| crystal | symmetry | method | result |
|---|---|---|---|
| hexagonal LaPd2Al | No. 194 | r2SCAN | ρ × λ (worst axis) 20.1 ×10⁻¹⁶ Ω m² |
| orthorhombic Mg2Rh3Ge | No. 65 | r2SCAN | ρ × λ (worst axis) 22.5 ×10⁻¹⁶ Ω m² |
| Sc2Zn3Ge | Fmmm | r2SCAN | ρ × λ (worst axis) 21.4 ×10⁻¹⁶ Ω m²; transport spin polarisation 19 % |
| monoclinic Ba4PtIn | No. 11 | r2SCAN | ρ × λ (worst axis) 44.8 ×10⁻¹⁶ Ω m² |
| orthorhombic Sc5Rh6Sn | No. 65 | r2SCAN | ρ × λ (worst axis) 29.7 ×10⁻¹⁶ Ω m² |
| monoclinic Mg2Mn3CrS8 | No. 12 | r2SCAN | ρ × λ (worst axis) 104 ×10⁻¹⁶ Ω m²; transport spin polarisation 57 % |
| tetragonal Ba3CaPt | No. 76 | r2SCAN | ρ × λ (worst axis) 87.8 ×10⁻¹⁶ Ω m² |
| Au5As | Amm2 | r2SCAN | ρ × λ (worst axis) 17.9 ×10⁻¹⁶ Ω m² |
| hexagonal Lu5Ge3 | No. 193 | r2SCAN | ρ × λ (worst axis) 44.3 ×10⁻¹⁶ Ω m² |
| BaSrCu2As4 | Amm2 | r2SCAN | ρ × λ (worst axis) 199 ×10⁻¹⁶ Ω m² |
| Sc2NiPd | P4/mmm | r2SCAN | ρ × λ (worst axis) 7.73 ×10⁻¹⁶ Ω m² |
| orthorhombic YHfNi2Al4 | No. 38 | r2SCAN | ρ × λ (worst axis) 70.9 ×10⁻¹⁶ Ω m² |